{"formula": "monoclinic C10H10Na2O8S2", "sg": "P21/c", "case": "carbon vacancy, site 4e at 0.49 0.13 0.85", "xc": "DD-RSH-CAM", "transition level above valence band (0/-2) [eV]": 5.14, "transition level below conduction band (0/-2) [eV]": 0.30}
{"formula": "TiGeO4", "sg": "P21/c", "case": "interstitial Ge", "xc": "DD-RSH-CAM", "transition level above valence band (+4/+3) [eV]": 3.26, "transition level below conduction band (+4/+3) [eV]": 0.96, "transition level above valence band (+3/+2) [eV]": 3.70, "transition level below conduction band (+3/+2) [eV]": 0.52}
{"formula": "YAgMgF6", "sg": "P42nm", "case": "F vacancy, site 4c at 0.17 0.17 0.51", "xc": "DFT-HSE06", "remark": "further charges may be stable", "transition level above valence band (+1/-1) [eV]": 3.12, "transition level below conduction band (+1/-1) [eV]": 1.81}
{"formula": "monoclinic NH4ScAs2O7", "sg": "P21/c", "case": "sulfur-for-nitrogen substitution", "xc": "DFT-HSE06", "remark": "The perfect crystal gains by a distortion that a defect or a carrier set off in another calculation, so it is probably unstable at 0 K, and these numbers are for the undistorted form", "transition level above valence band (+1/-1) [eV]": 3.64, "transition level below conduction band (+1/-1) [eV]": 2.25}
{"formula": "defect chalcopyrite ZnGa2Te4", "case": "tellurium vacancy", "xc": "DFT-HSE06", "transition level above valence band (+2/0) [eV]": 0.44, "transition level below conduction band (+2/0) [eV]": 1.37, "transition level above valence band (0/-1) [eV]": 1.42, "transition level below conduction band (0/-1) [eV]": 0.38, "transition level above valence band (-1/-2) [eV]": 1.49, "transition level below conduction band (-1/-2) [eV]": 0.31}
{"formula": "monoclinic InGa2Sb3", "sg": "Cc", "case": "magnesium-for-indium substitution", "xc": "DFT-HSE06", "transition level above valence band (0/-1) [eV]": 0.01, "transition level below conduction band (0/-1) [eV]": 0.63}
{"formula": "AgTaO3", "sg": "R-3c", "case": "Ta on Ag's site", "xc": "DFT-HSE06", "remark": "further charges may be stable", "transition level above valence band (+1/0) [eV]": 3.37, "transition level below conduction band (+1/0) [eV]": 0.00}
{"formula": "La2SnS5", "sg": "Pbam", "case": "N on S's site, site 4g at 0.19 0.07 0", "xc": "r2SCAN with HSE06 band edges", "transition level above valence band (+1/0) [eV]": 0.59, "transition level below conduction band (+1/0) [eV]": 0.01}
{"formula": "triclinic ordered Hf0.25Zr0.75O2", "sg": "P1", "case": "fluorine-for-oxygen substitution, site 1a at 0.34 0.36 0.4", "xc": "r2SCAN with HSE06 band edges", "transition level above valence band (+1/0) [eV]": 4.93, "transition level below conduction band (+1/0) [eV]": 0.61}
{"formula": "In2AlN3", "sg": "Cmc21", "case": "C on N's site, site 8b at 0.15 0.18 0.6", "xc": "DFT-HSE06", "transition level above valence band (0/-1) [eV]": 1.10, "transition level below conduction band (0/-1) [eV]": 0.96}
{"formula": "cubic SnTe3O8", "sg": "Ia-3", "case": "oxygen interstitial", "xc": "r2SCAN with HSE06 band edges", "transition level above valence band (+2/+1) [eV]": 0.93, "transition level below conduction band (+2/+1) [eV]": 3.72, "transition level above valence band (+1/0) [eV]": 1.22, "transition level below conduction band (+1/0) [eV]": 3.43, "transition level above valence band (0/-2) [eV]": 2.44, "transition level below conduction band (0/-2) [eV]": 2.21}
{"formula": "NaPrTe2", "sg": "Fd-3m", "case": "interstitial H", "xc": "DD-RSH-CAM", "remark": "4f levels left out", "transition level above valence band (+1/-1) [eV]": 1.10, "transition level below conduction band (+1/-1) [eV]": 0.77}
{"formula": "tetragonal La2MoO6", "sg": "I41/acd", "case": "molybdenum interstitial", "xc": "r2SCAN with HSE06 band edges", "transition level above valence band (+6/+4) [eV]": 1.84, "transition level below conduction band (+6/+4) [eV]": 2.16, "transition level above valence band (+4/+3) [eV]": 2.17, "transition level below conduction band (+4/+3) [eV]": 1.83, "transition level above valence band (+1/0) [eV]": 2.97, "transition level below conduction band (+1/0) [eV]": 1.03}
{"formula": "rhombohedral TeSe2", "sg": "R-3m", "case": "hydrogen in an interstitial position", "xc": "DFT-HSE06", "transition level above valence band (+1/0) [eV]": 0.41, "transition level below conduction band (+1/0) [eV]": 0.00}
{"formula": "kesterite Cu2ZnSnS4", "case": "nitrogen-for-sulfur substitution", "xc": "r2SCAN with HSE06 band edges", "transition level above valence band (0/-1) [eV]": 0.07, "transition level below conduction band (0/-1) [eV]": 1.24}
{"formula": "tetragonal Ba2GeSb4S10", "sg": "P42/mbc", "case": "potassium-for-barium substitution", "xc": "DFT-HSE06", "transition level above valence band (+1/-1) [eV]": 0.30, "transition level below conduction band (+1/-1) [eV]": 1.55}
{"formula": "monoclinic HfO2", "sg": "P21/c", "case": "La on Hf's site next to S on O's site", "xc": "DFT-HSE06", "remark": "the host may rearrange around La_Hf–S_O(+7); La_Hf–S_O(+7) may not be converged; La_Hf–S_O(+5) may not be converged; the host may rearrange around La_Hf–S_O(+5); a level of La_Hf–S_O may be missing", "transition level above valence band (+7/+5) [eV]": 0.23, "transition level below conduction band (+7/+5) [eV]": 5.46}
{"formula": "AgBiSCl2", "sg": "Cmcm", "case": "Bi on Ag's site", "xc": "r2SCAN with HSE06 band edges", "remark": "further charges may be stable", "transition level above valence band (+2/+1) [eV]": 1.69, "transition level below conduction band (+2/+1) [eV]": 0.28}
{"formula": "hexagonal W2MoSe2S4", "sg": "P-6m2", "case": "manganese-for-tungsten substitution", "xc": "r2SCAN+rVV10 with HSE06 band edges", "transition level above valence band (+1/0) [eV]": 0.11, "transition level below conduction band (+1/0) [eV]": 1.36, "transition level above valence band (0/-1) [eV]": 0.92, "transition level below conduction band (0/-1) [eV]": 0.55}
{"formula": "tetragonal BeCdGe2P4", "sg": "I-4", "case": "cadmium vacancy", "xc": "r2SCAN with HSE06 band edges", "remark": "further charges may be stable", "transition level above valence band (+1/0) [eV]": 0.52, "transition level below conduction band (+1/0) [eV]": 1.19, "transition level above valence band (0/-2) [eV]": 0.64, "transition level below conduction band (0/-2) [eV]": 1.07}
{"formula": "triclinic Cu2ZnSnSe3S", "sg": "P1", "case": "aluminum-for-tin substitution", "xc": "DFT-HSE06", "transition level above valence band (0/-1) [eV]": 0.03, "transition level below conduction band (0/-1) [eV]": 0.87}
{"formula": "cubic CdO", "sg": "Fm-3m", "case": "indium-for-cadmium substitution", "xc": "DFT-HSE06", "transition level above valence band (+1/0) [eV]": 0.90, "transition level below conduction band (+1/0) [eV]": 0.00}
{"formula": "rhombohedral BS", "case": "phosphorus-for-sulfur substitution", "xc": "DD-RSH-CAM", "transition level above valence band (0/-1) [eV]": 1.06, "transition level below conduction band (0/-1) [eV]": 2.27}
{"formula": "2H-WS2", "sg": "P63/mmc", "case": "O on S's site next to Re on W's site", "xc": "DFT-r2SCAN", "remark": "at or just beyond a band edge in HSE06", "transition level above valence band (0/-1) [eV]": 1.24}